First-principles data

When Zr3RuIr2Ga3 (P-62m) is calculated with r2SCAN, the R at λ = 450 nm is 50 %, the R at λ = 550 nm is 49 %, the R at λ = 633 nm is 44 % and the R at λ = 650 nm is 43 %. When BaPd2Si2 (Cmcm) is calculated with r2SCAN, the R at λ = 450 nm is 39 %, the R at λ = 550 nm is 49 %, the R at λ = 633 nm is 49 % and the R at λ = 650 nm is 48 %. We ran r2SCAN on InPd8Pt2 (C2/m, no. 12) and found that its R at λ = 450 nm is 64 %, its R at λ = 550 nm is 68 %, its R at λ = 633 nm is 72 % and its R at λ = 650 nm is 72 %. When NbFeAl2 (P4/mmm) is calculated with r2SCAN, the R at λ = 450 nm is 50 %, the R at λ = 550 nm is 48 %, the R at λ = 633 nm is 51 % and the R at λ = 650 nm is 50 %. We ran r2SCAN on Ca3In3RhSn2 (P-62m, no. 189) and found that its R at λ = 450 nm is 45 %, its R at λ = 550 nm is 56 %, its R at λ = 633 nm is 56 % and its R at λ = 650 nm is 56 %. We ran r2SCAN on B4NbTa (Immm, no. 71) and found that its R at λ = 450 nm is 67 %, its R at λ = 550 nm is 70 %, its R at λ = 633 nm is 70 % and its R at λ = 650 nm is 71 %. When Y2Rh2Si (C2/c) is calculated with r2SCAN, the R at λ = 450 nm is 47 %, the R at λ = 550 nm is 49 %, the R at λ = 633 nm is 51 % and the R at λ = 650 nm is 52 %. When Ag4Mg3 (R-3, no. 148) is calculated with r2SCAN, the R at λ = 450 nm is 78 %, the R at λ = 550 nm is 62 %, the R at λ = 633 nm is 75 % and the R at λ = 650 nm is 78 %. When Hf3Mg2Zr2 (Cmmm, no. 65) is calculated with r2SCAN, the R at λ = 450 nm is 57 %, the R at λ = 550 nm is 61 %, the R at λ = 633 nm is 64 % and the R at λ = 650 nm is 64 %. We ran r2SCAN on Cu2HfPt8 (C2/m, no. 12) and found that its R at λ = 450 nm is 57 %, its R at λ = 550 nm is 64 %, its R at λ = 633 nm is 67 % and its R at λ = 650 nm is 68 %. When AsBaPt2Sb (P21/m, no. 11) is calculated with r2SCAN, the R at λ = 450 nm is 31 %, the R at λ = 550 nm is 46 %, the R at λ = 633 nm is 56 % and the R at λ = 650 nm is 57 %. We ran r2SCAN on La3Ni2PtSn3 (P-62m, no. 189) and found that its R at λ = 450 nm is 55 %, its R at λ = 550 nm is 52 %, its R at λ = 633 nm is 55 % and its R at λ = 650 nm is 55 %. We ran r2SCAN on Ag3Pd3Se8 (R-3m) and found that its R at λ = 450 nm is 50 %, its R at λ = 550 nm is 51 %, its R at λ = 633 nm is 49 % and its R at λ = 650 nm is 48 %. We ran r2SCAN on Co5Ga3 (Cmmm) and found that its R at λ = 450 nm is 45 %, its R at λ = 550 nm is 49 %, its R at λ = 633 nm is 56 % and its R at λ = 650 nm is 58 %. When Al2Fe3Ni3 (Pmmm, no. 47) is calculated with r2SCAN, the R at λ = 450 nm is 51 %, the R at λ = 550 nm is 52 %, the R at λ = 633 nm is 52 % and the R at λ = 650 nm is 53 %. When Au2La3Zn (P4/mmm, no. 123) is calculated with r2SCAN, the R at λ = 450 nm is 54 %, the R at λ = 550 nm is 65 %, the R at λ = 633 nm is 60 % and the R at λ = 650 nm is 60 %. When Ag4Ba2SbSn3 (P-4m2, no. 115) is calculated with r2SCAN, the R at λ = 450 nm is 46 %, the R at λ = 550 nm is 36 %, the R at λ = 633 nm is 49 % and the R at λ = 650 nm is 52 %. We ran r2SCAN on LaOsSi (P4/nmm) and found that its R at λ = 450 nm is 42 %, its R at λ = 550 nm is 41 %, its R at λ = 633 nm is 42 % and its R at λ = 650 nm is 40 %. When Ga6Ir7Y4 (Im-3m, no. 229) is calculated with r2SCAN, the R at λ = 450 nm is 49 %, the R at λ = 550 nm is 45 %, the R at λ = 633 nm is 43 % and the R at λ = 650 nm is 43 %. When BEuRu (P4/nmm, no. 129) is calculated with r²SCAN+rVV10, the R at λ = 450 nm is 35 %, the R at λ = 550 nm is 33 %, the R at λ = 633 nm is 29 % and the R at λ = 650 nm is 30 %. We ran r2SCAN on Co3Sc2V (R-3m, no. 166) and found that its R at λ = 450 nm is 61 %, its R at λ = 550 nm is 58 %, its R at λ = 633 nm is 56 % and its R at λ = 650 nm is 56 %. We ran r2SCAN on CuPd8Sb2 (Immm, no. 71) and found that its R at λ = 450 nm is 55 %, its R at λ = 550 nm is 59 %, its R at λ = 633 nm is 61 % and its R at λ = 650 nm is 61 %. We ran r²SCAN+rVV10 on BiIn2SnTe4 (P2/m, no. 10) and found that its R at λ = 450 nm is 65 %, its R at λ = 550 nm is 66 %, its R at λ = 633 nm is 69 % and its R at λ = 650 nm is 68 %. We ran r2SCAN on Ga4Mg3Rh2 (C2/m, no. 12) and found that its R at λ = 450 nm is 47 %, its R at λ = 550 nm is 50 %, its R at λ = 633 nm is 53 % and its R at λ = 650 nm is 54 %.